Computed values

compound  symmetry  method  calculated least direct gap [eV]
cubic Sn4GeSi3  No. 215  HSE06  0.80